Calculated properties

BaPt3In2 in P6/mmm; r2SCAN; density of states at the Fermi level with spin-orbit coupling 0.27 per eV per atom
ScNiPt6 in P4/mmm; r2SCAN; density of states at the Fermi level with spin-orbit coupling 0.90 per eV per atom; E_coh (SOC) 5.50 eV atom⁻¹
La2AuGe in Fm-3m; r2SCAN; density of states at the Fermi level with spin-orbit coupling 0.63 per eV per atom
Sn3Bi2As6 in R3m; r2SCAN+rVV10; density of states at the Fermi level with spin-orbit coupling 0.23 per eV per atom
MgAu6Bi in P4/mmm; r2SCAN; density of states at the Fermi level with spin-orbit coupling 0.34 per eV per atom
CuGaSn in R-3m; r2SCAN; density of states at the Fermi level with spin-orbit coupling 0.33 per eV per atom
Cs2NpSe4 in I4/mmm; r2SCAN+rVV10; density of states at the Fermi level with spin-orbit coupling 0.60 per eV per atom
ordered Au3In1.5Al0.5 in P2_1/m; r2SCAN; density of states at the Fermi level with spin-orbit coupling 0.33 per eV per atom
ZrMnSb2 in C2/m; r2SCAN; density of states at the Fermi level with spin-orbit coupling 0.39 per eV per atom
Sr2CaSn8 in C2/m; r2SCAN; density of states at the Fermi level with spin-orbit coupling 0.32 per eV per atom
BaIr2Cu in R3m; r2SCAN; density of states at the Fermi level with spin-orbit coupling 0.45 per eV per atom
YbCd in Pm-3m; r2SCAN; density of states at the Fermi level with spin-orbit coupling 2.10 per eV per atom